monoclinic Cu₂MgSSe₃Si (space group Cm, No. 8), F dopant on a Se site, Wyckoff position 4b at (0.12, 0.23, 0.74), most favourable chemical potential limit for the defect
functional: r²SCAN with HSE06 band edges
formation energy with Fermi level in mid gap: 2.20 eV

orthorhombic PtSeSn (space group Pca2₁, No. 29), Cl dopant on a Se site, at the allowed chemical potentials that minimize its formation energy
functional: r²SCAN with HSE06 band edges
remark: further charges may be stable
formation energy with Fermi level in mid gap: 0.48 eV

orthorhombic Y₂S₃ (diyttrium trisulfide) (space group Pnma, No. 62), S self-interstitial, at the allowed chemical potentials that minimize its formation energy
functional: r²SCAN with HSE06 band edges
remark: further charges may be stable
formation energy with Fermi level in mid gap: 1.66 eV

monoclinic C₉H₆CrO₃ (benchrotrene) (space group P2₁/m, No. 11), C vacancy, Wyckoff position 4f (0.11, 0.12, 0.74), chemical potentials set by the host's decomposition products
functional: r²SCAN+rVV10 with HSE06 band edges
remark: further charges may be stable
formation energy with Fermi level in mid gap: 0.83 eV

zircon-type erbium(III) phosphate, Ca dopant on an Er site, at the allowed chemical potentials that minimize its formation energy
functional: r²SCAN with HSE06 band edges
remark: further charges may be stable
formation energy with Fermi level in mid gap: -1.17 eV

tetragonal AlCu₂InSe₄ (space group I4̄, No. 82), Mg dopant on an Al site, at the allowed chemical potentials that minimize its formation energy
functional: r²SCAN with HSE06 band edges
formation energy with Fermi level in mid gap: 0.26 eV

monoclinic AgGaSeTe (space group Cc, No. 9), N dopant on a Se site, at the allowed chemical potentials that minimize its formation energy
functional: r²SCAN+rVV10 with HSE06 band edges
formation energy with Fermi level in mid gap: 2.29 eV

rhombohedral AlCdSbTe (space group R3m, No. 160), Te-on-Sb antisite, at the allowed chemical potentials that minimize its formation energy
functional: r²SCAN+rVV10 with HSE06 band edges
formation energy with Fermi level in mid gap: 0.43 eV

orthorhombic calcium zirconium trioxide (space group Pnma, No. 62), H interstitial, at the allowed chemical potentials that minimize its formation energy
functional: r²SCAN with HSE06 band edges
formation energy with Fermi level in mid gap: 0.71 eV

monoclinic Rb₂S₄SrTh (space group P2/m, No. 10), La dopant on a Sr site, at the allowed chemical potentials that minimize its formation energy
functional: r²SCAN+rVV10 with HSE06 band edges
remark: further charges may be stable
formation energy with Fermi level in mid gap: -1.19 eV

AgHg2GaS4 (space group I-42m), Ag on Hg's site, in the growth that favours it most
functional: r²SCAN with HSE06 band edges
formation energy with Fermi level in mid gap: 0.38 eV

chalcopyrite As₂MgSn (space group I4̄2d, No. 122), Sn-on-As antisite, at the allowed chemical potentials that minimize its formation energy
functional: r²SCAN+rVV10 with HSE06 band edges
formation energy with Fermi level in mid gap: 1.50 eV

cubic GeSc₂Se₄ (space group Fd3̄m, No. 227), N dopant on a Se site, at the allowed chemical potentials that minimize its formation energy
functional: r²SCAN+rVV10 with HSE06 band edges
formation energy with Fermi level in mid gap: 1.17 eV

cubic NaPrTe₂ (space group Fd3̄m, No. 227), Na-on-Pr antisite, at the allowed chemical potentials that minimize its formation energy
functional: r²SCAN+rVV10 with HSE06 band edges
remark: further charges may be stable
formation energy with Fermi level in mid gap: 0.49 eV

ilmenite-type zinc tin trioxide (space group R3̄, No. 148), Zn-on-Sn antisite, at the allowed chemical potentials that minimize its formation energy
functional: r²SCAN with HSE06 band edges
formation energy with Fermi level in mid gap: 2.84 eV

monoclinic Ca₄O₅Sr (space group C2/m, No. 12), Li dopant on a Ca site, 4i site at (0.4, 0, 0.6), under the growth conditions most favorable for the defect
functional: r²SCAN with HSE06 band edges
formation energy with Fermi level in mid gap: -0.07 eV

Ba2NdSbO6 (space group R-3), Sm on Nd's site, in the growth that favours it most
functional: r²SCAN with HSE06 band edges
remark: further charges may be stable
formation energy with Fermi level in mid gap: 0.07 eV

rhombohedral AlB₆O₁₈Sr₆Y (space group R3̄, No. 148), Mg dopant on an Y site, at the allowed chemical potentials that minimize its formation energy
functional: r²SCAN with HSE06 band edges
remark: further charges may be stable
formation energy with Fermi level in mid gap: -0.98 eV

rhombohedral AlGaO₃ (space group R32, No. 155), N dopant on an O site, at (0.71, 0, 0.5), Wyckoff 9e, for the growth condition that minimizes the defect's E_f
functional: r²SCAN with HSE06 band edges
remark: further charges may be stable
formation energy with Fermi level in mid gap: 2.45 eV

monoclinic Ba₂CaO₆U (space group C2/m, No. 12), Ba vacancy, at the allowed chemical potentials that minimize its formation energy
functional: r²SCAN with HSE06 band edges
formation energy with Fermi level in mid gap: 1.38 eV

rhombohedral AsSiTe₃ (space group R3̄, No. 148), Br dopant on a Te site, at the allowed chemical potentials that minimize its formation energy
functional: r²SCAN+rVV10 with HSE06 band edges
remark: further charges may be stable
formation energy with Fermi level in mid gap: 0.80 eV

aragonite-type praseodymium orthoborate, Be dopant on a B site, at the allowed chemical potentials that minimize its formation energy
functional: r²SCAN with HSE06 band edges
formation energy with Fermi level in mid gap: 0.02 eV

hexagonal Al₄C₄Si (space group P6₃mc, No. 186), P dopant on a Si site, at the allowed chemical potentials that minimize its formation energy
functional: r²SCAN with HSE06 band edges
formation energy with Fermi level in mid gap: 1.37 eV

monoclinic Ag₆O₂₀Te₄W₃ (space group C2/c, No. 15), H interstitial, host decomposition products as atomic reservoirs
functional: r²SCAN with HSE06 band edges
formation energy with Fermi level in mid gap: 0.77 eV

monoclinic Cu₃GaIn₂Se₆ (space group C2, No. 5), Mg dopant on a Ga site, at the allowed chemical potentials that minimize its formation energy
functional: r²SCAN with HSE06 band edges
formation energy with Fermi level in mid gap: 0.26 eV

CdZn4O5 (space group I-4m2), interstitial O, in the growth that favours it most
functional: r²SCAN with HSE06 band edges
remark: further charges may be stable
formation energy with Fermi level in mid gap: 2.45 eV

half-Heusler CoSnTa (space group F4̄3m, No. 216), Co vacancy, at the allowed chemical potentials that minimize its formation energy
functional: r²SCAN with HSE06 band edges
formation energy with Fermi level in mid gap: 1.97 eV

trigonal K₂TeO₃ (potassium tellurate(IV)) (space group P3̄, No. 147), Ba dopant on a K site, 1a site, fractional coordinates 0, 0, 0, growth limit where the defect forms most readily
functional: r²SCAN with HSE06 band edges
remark: further charges may be stable
formation energy with Fermi level in mid gap: 0.08 eV

wurtzite gallium monoarsenide (space group P6₃mc, No. 186), C dopant on an As site, at the allowed chemical potentials that minimize its formation energy
functional: r²SCAN with HSE06 band edges
formation energy with Fermi level in mid gap: 1.43 eV

monoclinic BiSb₃Te₆ (space group Cm, No. 8), Pb dopant on a Bi site, at the allowed chemical potentials that minimize its formation energy
functional: r²SCAN+rVV10 with HSE06 band edges
formation energy with Fermi level in mid gap: -0.10 eV

BeSeO3·H2O (space group P212121), N on O's site, site 4a at 0.09 0.09 0.08, in the growth that favours it most
functional: r²SCAN with HSE06 band edges
formation energy with Fermi level in mid gap: 3.37 eV

BaMg3(CO3)4 (space group R32), Ba vacancy, in the growth that favours it most
functional: r²SCAN with HSE06 band edges
remark: further charges may be stable
formation energy with Fermi level in mid gap: -1.74 eV